[r²SCAN+rVV10] Na2Ca3Br6Cl2 (R-3m): electron density-of-states effective mass = 0.40 m₀, 300 K effective density of conduction-band states NC = 6.3e+18 per cm³, energy of the next conduction band above the lowest one = 0.10 eV, effective mass of holes = 3.7 m₀, hole density-of-states effective mass = 7.6 m₀, effective density of states in the valence band at 300 K = 5.3e+20 per cm³
[r2SCAN] BaAg2SnS4 (barium silver tin sulfide) (I222), uniaxially strained by -3.6% along [010]: lowest optical-branch frequency at the BZ center (negative for an imaginary mode) = 47.95 cm⁻¹
[r2SCAN] intermetallic VNi4Cu3 (I4/mmm): magnitude of CQ(Ni) = 9.88 MHz, maximum nickel nuclear quadrupole resonance (NQR) frequency = 5.04 MHz
[r2SCAN] intermetallic Pt8Zn2Ga (C2/m): volume = 14.9 Å3/atom
[r2SCAN] intermetallic Mg3Rh2Cu (P4/mmm): K0 = 107 GPa
[r2SCAN] Rh2InSi2 (rhodium indium silicide) (I4/mmm): wavelength of the dip in reflectivity = 560 nm, reflectivity at the bottom of the spectral dip = 41 %
[r2SCAN] Mn1.5Cr0.5B (I4/mcm), random alloy: volume = 9.4 Å3/atom
[r2SCAN] body-centered cubic elemental tantalum: mean CLTE (100 K) = 5.1 ppm/K, mean CLTE (200 K) = 6.2 ppm/K, mean CLTE (300 K) = 6.5 ppm/K, mean CLTE (400 K) = 6.6 ppm/K, mean CLTE (500 K) = 6.7 ppm/K, mean CLTE (700 K) = 6.8 ppm/K [measured: linear thermal expansion coefficient = 6.3 10⁻⁶/K (bcc)]
[PBEsol] tungsten hemicarbide (Pnnm): electronic DOS in a window of about ±0.2 eV centered on the Fermi energy = 0.501 states/eV per atom, Drude ħω_p (rms average over x, y and z) = 6.340 eV, orientation-averaged ρλ product = 7.915 10⁻¹⁶ Ω m²
[r²SCAN+rVV10] Ba2InTeS5 (Cmc21): occupied Te 5s band center relative to the Fermi level = -11.89 eV, Te 5p PDOS per atom integrated over occupied states = 3.3, S 3p PDOS per atom integrated over occupied states = 4.9, occupied S 3p band center relative to the Fermi level = -2.97 eV
[r²SCAN + spin-orbit coupling] copper silver sulfide (Cmcm) (remark: The undoped crystal's own electrons and holes change the coefficient by 10 μV/K or more up to 10¹⁹ per cm³ at 600 K and up to 10²⁰ at 900 K, and the second set's often at heavier doping and lower temperature too. Those values, of which some even have their sign reversed, hang on the gap, and on giving electrons and holes the same relaxation time. r2SCAN usually makes a gap too narrow. HSE06 gives these bands a gap of 1.03 eV): intrinsic carrier conc. (T = 300 K) = 9e+15 per cm³, intrinsic carrier conc. (T = 600 K) = 1.5e+18 per cm³, intrinsic carrier conc. (T = 900 K) = 1.1e+19 per cm³
[r2SCAN] Sr2BiFeSb2O12 (P312): density ρ = 5.61 g/cm³, decomposition energy (negative if stable) = 34 meV per atom, cohesive energy Ec = 4.59 eV per atom
[r2SCAN] intermetallic TiFeRh4Zn2 (P4/mmm): average atomic basin volume of titanium from Bader analysis = 8.9 Å3, average atomic basin volume of iron from Bader analysis = 10.3 Å3, average atomic basin volume of rhodium from Bader analysis = 16.9 Å3, average atomic basin volume of zinc from Bader analysis = 10.8 Å3
[r2SCAN] ordered In0.5Ga0.5N (Pmc21): volume = 13.3 Å3/atom
[r2SCAN] YRhSb (yttrium rhodium antimonide) (Pnma): K0 = 120 GPa
[r2SCAN] intermetallic CaMg11Pd (C2/m): C11 = 72.3 GPa, C12 = 26.3 GPa, C13 = 25.9 GPa, C22 = 64.2 GPa, C23 = 37.7 GPa, C33 = 63.8 GPa
[r2SCAN] Sc3Mn2Ga6 (Pnma): density of states at the Fermi energy = 0.44 per eV per atom
[HSE06] SrGa2SiO6 (C2/c): high-frequency dielectric constant ε∞ = 2.86, refractive index = 1.69, birefringence Δn = 0.080, optical reflectivity at photon energies below Eg = 0.066, electronic polarizability αe = 12.4 Å³ per formula unit
[r2SCAN] intermetallic Sc5NiZn4 (P4/mmm): absorption cross section per unit volume of a small sphere in water from 400 to 700 nm = 18 μm²/μm³, absorption cross section per unit volume of a small sphere in water from 700 to 1350 nm = 9.1 μm²/μm³
[PBEsol] NbCoSi (F-43m): refractive index difference ne − no = 0.000
[optB86b-vdW] V3WTi2C6 (vanadium tungsten titanium carbide) (P-3m1) (remark: doubtful: it includes the strain energy of another functional's geometry): formation energy from the elements = -0.57 eV per atom
[r²SCAN with HSE06 band edges] zinc selenite (Pnma), S-on-O substitution, defect on 8d at 0.19, 0.08, 0.37, under the growth conditions where it forms most easily (remark: further charges may be stable): defect formation energy ΔHD,q (q = +1, EF = EV) = 3.15 eV, defect formation energy ΔHD,q (q = 0, EF = EV) = 4.09 eV, defect formation energy ΔHD,q (q = -1, EF = EV) = 8.10 eV
[r2SCAN] 1212-type TlSr2CaCu2O7: elastic shear modulus = 65.9 GPa, elastic modulus = 169 GPa, Poisson's coefficient ν = 0.28, density ρ = 6.46 g/cm³, bulk modulus (K) = 127 GPa, A^U = 0.12
[HSE06 + spin-orbit coupling] Li7NbO6 (lithium niobium oxide) (R3), holes: Seebeck coefficient (1e+18 cm⁻³ doping, 900 K) = 836 μV K⁻¹, Seebeck coefficient (1e+19 cm⁻³ doping, 900 K) = 638 μV K⁻¹, Seebeck coefficient (1e+20 cm⁻³ doping, 900 K) = 441 μV K⁻¹, Seebeck coefficient (1e+21 cm⁻³ doping, 900 K) = 253 μV K⁻¹
[HSE03] SrInGe (strontium indium germanide) (C2/m): calculated energy band gap = 0.00 eV
[r²SCAN+rVV10] TlIn4Br5 (thallium indium bromide) (Immm): hole effective mass along [010] = 0.30 m₀, hole mass along the a-axis = 0.34 m₀, c-axis hole effective mass = 0.48 m₀
[r²SCAN+rVV10] K2V2S5 (C2/c): volume = 22.6 Å3/atom
[r²SCAN+U] Sr2VMoO6 (strontium vanadium molybdenum oxide) (Cmmm): hole effective mass along [010] = 0.84 m₀, hole mass along the a-axis = 1.2 m₀
[r2SCAN] Lu2Mo3O12 (Pbcn) (remark: without LO-TO splitting): ω_max(Γ) = 996 cm⁻¹
[r2SCAN] Zr4InGeN2 (P-6m2): unscreened free-carrier plasma energy ħω_p = 4.19 eV, smallest principal value of unscreened ħω_p = 2.72 eV, lowest-energy plasmon = 14.76 eV, solar absorptance of an opaque sample = 42 %, light transmittance τv of a 10 nm layer = 24 %, width of the energy range where the principal components of Re ε differ in sign = 0.00 eV
[r2SCAN] ordered Sc0.5Al0.5N (Cmmm): lowest optical-branch frequency at the BZ center (negative for an imaginary mode) = 81.26 cm⁻¹
[r²SCAN+U+rVV10] (H3O)Fe(AsF6)2F (Pnma): As 4p PDOS per atom integrated over occupied states = 0.9, centre of gravity of the occupied As 4p states with respect to the top of the valence band = -8.21 eV, O 2p PDOS per atom integrated over occupied states = 4.9, centre of gravity of the occupied O 2p states with respect to the top of the valence band = -8.29 eV, F 2p PDOS per atom integrated over occupied states = 5.5, centre of gravity of the occupied F 2p states with respect to the top of the valence band = -5.28 eV